Crystal  Symmetry  Method  Result
EuB6 (europium hexaboride)  Pm-3m  r²SCAN  largest sphere-integrated spin magnetisation 6.73 μ_B
NiGaTeO6  P-31c  r2SCAN+U  E above hull 145 meV/atom; mass per unit volume 6.09 g/cm^3; DFT+SOC formation energy -1.287 eV/atom